{"compound": "ZrSnO3", "space_group": "R-3", "method": "r2SCAN+rVV10", "electron mass (in the ab plane) [m_e]": 1.2, "electron mass (along c) [m_e]": 1.8}
{"compound": "CuO4PtZn", "space_group": "No. 74", "method": "r2SCAN meta-GGA", "electron mass (along a) [m_e]": 1.5, "electron mass (along c) [m_e]": 1.7, "electron mass (along b) [m_e]": 4.1}
{"compound": "B4GeO7", "space_group": "No. 31", "method": "r2SCAN meta-GGA", "electron mass (along c) [m_e]": 0.79, "electron mass (along b) [m_e]": 0.93, "electron mass (along a) [m_e]": 1.1}
{"compound": "Ba2CrWO6", "space_group": "I4/mmm", "method": "r2SCAN+U", "electron mass (in the ab plane) [m_e]": 1.5, "electron mass (along c) [m_e]": 0.87}
{"compound": "CCl2N2PbSr", "space_group": "No. 8", "method": "r2SCAN meta-GGA", "electron mass (along b) [m_e]": 0.50, "electron mass (at 11° from the normal to the ab plane) [m_e]": 1.2, "electron mass (at 11° from a) [m_e]": 3.8}
{"compound": "O6TaV2", "space_group": "No. 1", "method": "r2SCAN+U", "electron mass (at 5° from a) [m_e]": 1.9, "electron mass (at 12° from the normal to the ac plane) [m_e]": 11, "electron mass (at 9° from the normal to the ab plane) [m_e]": 19}
{"compound": "I4InMnTl", "space_group": "No. 11", "method": "r2SCAN+U+rVV10", "electron mass (at 18° from [101]) [m_e]": 0.50, "electron mass (along b) [m_e]": 0.56, "electron mass (at 8° from [10−1]) [m_e]": 0.70}
{"compound": "AsLiNa2", "space_group": "No. 194", "method": "r2SCAN meta-GGA", "electron mass (in the ab plane) [m_e]": 0.18, "electron mass (along c) [m_e]": 0.13}
{"compound": "C13H12HgN8", "space_group": "P-1", "method": "r2SCAN+rVV10", "electron mass (at 15° from [01−1]) [m_e]": 3.6, "electron mass (at 18° from a) [m_e]": 21, "electron mass (at 21° from [1−1−1]) [m_e]": 35}
{"compound": "V3(PO4)2", "space_group": "P21/c", "method": "r2SCAN+U", "electron mass (at 8° from [10−1]) [m_e]": 0.56, "electron mass (along b) [m_e]": 0.57, "electron mass (at 21° from [101]) [m_e]": 0.61}
{"compound": "BiMg2O6Rh", "space_group": "No. 146", "method": "r2SCAN meta-GGA", "electron mass (in the ab plane) [m_e]": 0.38, "electron mass (along c) [m_e]": 0.36}
{"compound": "AgFe2N3Sr2", "space_group": "No. 15", "method": "r2SCAN meta-GGA", "electron mass (at 9° from [101]) [m_e]": 0.43, "electron mass (at 9° from [10−1]) [m_e]": 1.8, "electron mass (along b) [m_e]": 2.5}
{"compound": "C6H3N3O2S", "space_group": "P21/c", "method": "r2SCAN+rVV10", "electron mass (along a) [m_e]": 5.0, "electron mass (along b) [m_e]": 7.4, "electron mass (normal to the ab plane) [m_e]": 17}
{"compound": "Cs3KSe4", "space_group": "Immm", "method": "r2SCAN+rVV10", "electron mass (along b) [m_e]": 0.20, "electron mass (along a) [m_e]": 1.5}
{"compound": "GeI6K2O18", "space_group": "No. 148", "method": "r2SCAN meta-GGA", "electron mass (in the ab plane) [m_e]": 1.2, "electron mass (along c) [m_e]": 1.5}
{"compound": "AtO3Tl", "space_group": "No. 160", "method": "r2SCAN meta-GGA", "electron mass (in the ab plane) [m_e]": 0.40, "electron mass (along c) [m_e]": 0.37}
{"compound": "K2TlBO3", "space_group": "Pmmn", "method": "r2SCAN meta-GGA", "electron mass (along b) [m_e]": 0.37, "electron mass (along c) [m_e]": 1.5, "electron mass (along a) [m_e]": 1.6}
{"compound": "ordered Cs0.5Rb1.5KSb", "space_group": "No. 156", "method": "r2SCAN+rVV10", "electron mass (in the ab plane) [m_e]": 0.20, "electron mass (along c) [m_e]": 0.17}
{"compound": "C11H12Cl3N2O2PS", "space_group": "No. 2", "method": "r2SCAN+rVV10", "electron mass (at 14° from a) [m_e]": 3.6, "electron mass (at 11° from [01−1]) [m_e]": 11, "electron mass (at 24° from the normal to the ac plane) [m_e]": 19}
{"compound": "C14H9IN4O2", "space_group": "No. 4", "method": "r2SCAN+rVV10", "electron mass (along b) [m_e]": 8.2, "electron mass (at 5° from the normal to the bc plane) [m_e]": 22}
{"compound": "Li2DyErS4", "space_group": "P2/m", "method": "r2SCAN meta-GGA", "electron mass (at 7° from c) [m_e]": 0.45, "electron mass (along b) [m_e]": 0.46, "electron mass (at 7° from the normal to the bc plane) [m_e]": 0.58}
{"compound": "Hg3VTe2F6", "space_group": "C2/m", "method": "r2SCAN+U", "electron mass (along b) [m_e]": 6.0, "electron mass (at 20° from [10−1]) [m_e]": 8.2, "electron mass (at 28° from [101]) [m_e]": 16}
{"compound": "C10H13BrO2", "space_group": "P21", "method": "r2SCAN+rVV10", "electron mass (along b) [m_e]": 16, "electron mass (at 12° from the normal to the ab plane) [m_e]": 22}
{"compound": "Br3FeRb", "space_group": "No. 2", "method": "r2SCAN+U+rVV10", "electron mass (at 11° from a) [m_e]": 16}